DFT results

zincblende BP [F4̄3m, no. 216], -1.2% biaxial strain in the (001) plane / WC / electron effective mass 0.30 m₀ [experimental value: unstrained BP (zincblende, F-43m): electron mass = 0.67 m_e (300 K)]
Sb₂SSeTe [R3m, no. 160] / PBE+D3(BJ) (remark: doubtful) / static εr 119
ZrAl₃ [C2/m, no. 12] / DFT (LDA) / electronic density of states near the Fermi level (within about 0.4 eV) 0.263 states/eV per atom
VW₂MoC₄ [Pmm2, no. 25] / DFT-PBEsol / theoretical bandgap 0.0 eV
Os [P6₃/mmc, no. 194], at 3 GPa / DFT-PBEsol / ρλ perpendicular to the c-axis 6.349 10⁻¹⁶ Ω m² / product of resistivity and electron mean free path along the c direction 4.295 10⁻¹⁶ Ω m²
Li₂GeO₃ [C2/c, no. 15] / DFT (LDA) / density ρ 4.60 g/cm³ [experimental value: Li2GeO3 (Cmc21): density = 3.49 g/cm³ (single crystal)]
KHg₂Tl₂ [I4/mmm, no. 139] / DFT (r2SCAN) / density ρ 8.73 g/cm³ / ΔE vs. competing phases 31 meV per atom / cohesive energy per atom 1.34 eV atom⁻¹ / DOS at EF 0.52 per eV per atom
CuTaS₂ [P6₃/mmc, no. 194] / DFT (r2SCAN) / E_f -0.9 eV atom⁻¹
ZrPtGe [F4̄3m, no. 216] / DFT (LDA) / lowest q = 0 optical phonon frequency ν_opt (minus sign if imaginary) 180.7 cm⁻¹ / mean electronic dielectric constant ε∞ 17.15 / direction-averaged n(0) 4.141 / Δn (ne − no) 0.000
Li₂PtH₄ [I4/mmm, no. 139] / DFT (r2SCAN) / density ρ 5.36 g/cm³ / cohesive energy per atom 3.07 eV atom⁻¹
UPd₂Al₃ [P6/mmm, no. 191] / DFT (r2SCAN) / theoretical bandgap 0.0 eV [experimental value: band gap = 0 eV (a metal, no gap)]
L12 ScPt₃, +4.5% uniaxial strain along [001] / DFT (LDA) / lowest q = 0 optical phonon frequency ν_opt (minus sign if imaginary) 110.9 cm⁻¹
Ca₂AsH [R3̄m, no. 166] / DFT-PBE / E_f -0.8 eV atom⁻¹
LaPdSn [P-62m] / DFT-PBEsol / ωln 10.7 meV / electron–phonon coupling constant times mean square phonon energy 23 meV²
B2AsSb [P3m1] / SevenNet-0 (machine-learned potential) / lowest q = 0 optical phonon frequency ν_opt (minus sign if imaginary) 104.4 cm⁻¹
TaMo5Pt2 [P-4m2] / DFT-PBEsol / mean atomic volume 16 Å^3/atom